DFT results

trigonal Hg2Zn6S7Se (space group P3m1, no. 156) | WC | calculated energy band gap: 0.83 eV
triclinic V3Mo3Al (space group P-1, no. 2) | r2SCAN | calculated energy band gap: 0.00 eV
cubic Al(N3)3 (aluminum azide) (space group Pm-3m, no. 221) | GW (G0W0@HSE06) | calculated energy band gap: 7.23 eV
trigonal Sc2ThN3 (space group P-3m1, no. 164) | r2SCAN | calculated energy band gap: 0.00 eV
orthorhombic Ag2ZnSiSe3S (space group Pmn21, no. 31) | PBEsol | calculated energy band gap: 0.78 eV
orthorhombic PbGa2O4 (space group Ama2, no. 40) | G0W0 with spin-orbit coupling | calculated energy band gap: 5.40 eV
triclinic H2Te2S4 (space group P1, no. 1) | HSE06 | calculated energy band gap: 1.97 eV
monoclinic TiCoSi (010) surface (space group P21/m, no. 11), 5.5 Å slab | HSE06 | calculated energy band gap: 0.00 eV
NaAg2BiBrCl5 (space group P1) | DD-r²SCANH | calculated energy band gap: 5.06 eV
tetragonal MgSc3Mn2 (space group P4/mmm, no. 123) | HSE06 (remark: doubtful: it relaxed to a cell whose proportions differ from the given one's by over 8%) | calculated energy band gap: 0.00 eV
rhombohedral Mn(CO3)2 (manganese(IV) carbonate) (space group R-3, no. 148) | HSE06 | calculated energy band gap: 3.22 eV
MgZnSSe (space group R3m), -1.6% biaxial strain in the (10-10) plane | r2SCAN | calculated energy band gap: 2.54 eV